Simulation summary

At the PET-OMat-S (machine-learned potential) level, TbRh2B2C [I4/mmm] shows a unit cell volume of 148.9 Å³, a number of atoms in the cell of 12 and a volume per atom of 12.41 Å³. According to PBEsol, Lu2Mn3Fe [R-3m] has a volume of the unit cell (hexagonal axes, 18 atoms) of 258.3 Å³. At the optB86b-vdW level, CsSrBr3 [P4/mbm] shows a cell volume V (Z = 2) of 400.1 Å³. According to r2SCAN+rVV10, rhombohedral GeSbTe3 [R3m, No. 160] has a conventional cell volume (hexagonal axes) of 451.1 Å³ and a number of atoms in the cell of 15. At the PET-OMAD-S (machine-learned potential) level, hexagonal Re3Sb2S3 [P-62m, No. 189] shows a unit cell volume of 141.7 Å³ and a number of formula units Z of 1. At the PBE level, rhombohedral Ru2CoNiSi8 [R-3m, No. 166] shows a unit cell volume (hexagonal axes) of 508.5 Å³ and a number of atoms in the cell of 36. At the LDA level, cubic Al4PN3 [P-43m, No. 215] shows a unit cell volume of 98.24 Å³ and a number of atoms in the cell of 8. According to WC, rock-salt ScN [Fm-3m] has a unit cell volume of 89.60 Å³ and a number of atoms in the cell of 8. At the SevenNet-0 (machine-learned potential) level, delafossite copper(I) aluminate [R-3m, No. 166] shows a cell volume (hexagonal axes, Z = 3) of 122.7 Å³. According to PBE, orthorhombic Ti2ZnSn [Pmmm, No. 47] has a unit-cell volume (Z = 1) of 70.24 Å³. At the PBEsol level, NaBaHgAs [F-43m] shows a unit cell volume of 451.3 Å³, a number of formula units Z of 4 and a volume per atom of 28.20 Å³. At the MACE-MPA-0 (machine-learned potential) level, tetragonal Ca3CuN2O [P4/mmm, No. 123] shows a cell volume V of 106.5 Å³ and a number of atoms in the cell of 7. According to PW91, Ag [Fm-3m] has a conventional cell volume of 71.06 Å³ and a number of atoms in the cell of 4. At the PET-MAD-S 1.6 (machine-learned potential) level, monoclinic Si5GeN8 [Pm, No. 6] shows a unit cell volume of 149.8 Å³ and a number of formula units Z of 1. According to MACE-MPA-0 (machine-learned potential), Rb2LiAlH6 [Fm-3m] has a unit cell volume of 534.1 Å³ and a number of atoms in the cell of 40. At the HSEsol level, monoclinic NbS2Cl2 [C2/m, No. 12] shows a unit cell volume of 461.8 Å³ and a number of formula units Z of 4. According to SG4, KGeBi [R3m] has a unit cell volume (hexagonal axes, 9 atoms) of 300.4 Å³. At the PBEsol level, NiY2SiO6 [R-3] shows a conventional cell volume (hexagonal axes) of 304.4 Å³ and a number of formula units Z of 3. At the r2SCANh level, monoclinic sodium manganese dioxide (NaMnO2) [C2/c, No. 15] shows a unit cell volume of 167.2 Å³ and a number of atoms in the cell of 16. According to rev-vdW-DF2, orthorhombic Lu2Se2S [Immm, No. 71] has a volume of the unit cell of 255.2 Å³ and a number of atoms in the cell of 10. According to PBEsol, trigonal Ti2CoPd2Si4 [P-3m1, No. 164] has a volume of the unit cell of 137.4 Å³ and a number of formula units Z of 1. At the MACE-MPA-0 (machine-learned potential) level, hexagonal vanadium monosulfide (VS) [P-6m2, No. 187] shows a conventional cell volume (2 atoms) of 25.97 Å³. According to r2SCAN, pyrochlore yttrium pyrogermanate has a cell volume V of 974.2 Å³, a number of atoms in the cell of 88 and a volume per atom of 11.07 Å³. At the HSE06 level, monoclinic Cu2CdSiSSe3 [Cm, No. 8] shows a unit cell volume of 349.7 Å³ and a number of formula units Z of 2.